Calculated properties

* GeHf2Si2TiZr3 (Amm2, No. 38): r2SCAN meta-GGA cell volume (18 atoms) 340.2 Å³, volume per atom 18.90 Å³
* matlockite-type SrBrF (P4/nmm): r2SCAN+rVV10 volume of the conventional unit cell 128.8 Å³, number of atoms in the cell 6
* GaInN4Sc2 (Amm2, No. 38): PET-OMat-S (machine-learned potential) volume of the unit cell (16 atoms) 228.8 Å³
* NaCl-type LaS: PBE+D3(BJ) cell volume 196.4 Å³, number of atoms in the cell 8, volume per atom 24.55 Å³
* As16HgSn8Zn7 (I-4, No. 82): HSEsol volume of the conventional unit cell 1603 Å³, number of atoms in the cell 64, volume per atom 25.05 Å³
* Sn (Pm-3m, No. 221): MACE-MPA-0 (machine-learned potential) cell volume 29.20 Å³, number of atoms in the cell 1
* K2PtSb2 (Cmcm, No. 63): r2SCAN+rVV10 unit cell volume 640.6 Å³, number of atoms in the cell 20
* Ni2GaAl (Fm-3m): TPSS unit-cell volume (16 atoms) 190.0 Å³
* Cu2Ni3Ru (P3m1, No. 156): DFT (PBEsol) volume of the conventional unit cell (6 atoms) 68.13 Å³, volume per atom 11.36 Å³
* O48Sn15TeZn16 (R3, No. 146): r2SCANh volume of the conventional unit cell (hexagonal axes) 2690 Å³, number of atoms in the cell 240
* AlIn4Sb5 (I-4, No. 82): r2SCAN0 unit cell volume 663.7 Å³, number of formula units Z 2
* GeSi2Ti3Zr3 (P-62m, No. 189): r2SCAN meta-GGA volume of the conventional unit cell (Z = 1) 159.9 Å³
* Gd3O7Ta (Cmcm, No. 63): r2SCAN meta-GGA unit cell volume (44 atoms) 595.3 Å³, volume per atom 13.53 Å³
* Mg4Se5Sn (Imm2, No. 44): HSE06 hybrid DFT unit cell volume 565.5 Å³, number of atoms in the cell 20
* Cd3Ir2Sr2Zn (Pm, No. 6): HSE06 hybrid DFT conventional cell volume 199.6 Å³, number of formula units Z 1, volume per atom 24.95 Å³
* Al2NiRh (P4/mmm, No. 123): MACE-MPA-0 (machine-learned potential) conventional cell volume (Z = 1) 51.55 Å³
* Pd5Te (C2/m, No. 12): r2SCAN meta-GGA volume of the conventional unit cell (24 atoms) 389.5 Å³
* Cd5Pb3Te8 (Cm): DFT (PBE) unit cell volume 1163 Å³, number of atoms in the cell 32
* Ba4AsP (P4/mmm): GAM volume of the unit cell (6 atoms) 247.5 Å³, volume per atom 41.25 Å³
* Nb2Co3Ru (R-3m): PET-OMat-S (machine-learned potential) unit cell volume (hexagonal axes, 18 atoms) 242.0 Å³, volume per atom 13.44 Å³
* Heusler LiPd2Si: SCAN cell volume 201.4 Å³, number of formula units Z 4
* Mo2PtRh (Pmm2, No. 25): DFT (PBEsol) volume of the unit cell (Z = 1) 58.60 Å³
* CIPS (CuInP2S6): r2SCAN+rVV10 unit cell volume (Z = 4) 840.4 Å³
* FeNi6Rh (P-6m2, No. 187): r2SCAN meta-GGA unit cell volume 89.68 Å³, number of atoms in the cell 8
* SrCl2·2H2O (C2/c, No. 15): r2SCAN+D3 volume of the unit cell (36 atoms) 472.7 Å³
* NTaV (P4/nmm, No. 129): OFR2 conventional cell volume (6 atoms) 68.84 Å³
* AsB2In2N3 (Cm, No. 8): DFT (PBE) conventional cell volume 208.5 Å³, number of formula units Z 2, volume per atom 13.03 Å³
* BaBi4CaPd4 (I4/mmm, No. 139): DFT (PBEsol) volume of the unit cell (20 atoms) 512.5 Å³
* Pb2ZrTiN4 (P4mm): r2SCAN meta-GGA unit cell volume 123.4 Å³, number of atoms in the cell 8
* Ta2V3Cu (R-3m): BEEF-vdW conventional cell volume (hexagonal axes) 267.4 Å³, number of atoms in the cell 18
* AgF5PdRb (Imma, No. 74): r2SCAN meta-GGA unit cell volume 544.0 Å³, number of formula units Z 4
* ClMgO2Sb (P2_1/m, No. 11): r2SCAN+rVV10 cell volume (Z = 2) 160.1 Å³, volume per atom 16.01 Å³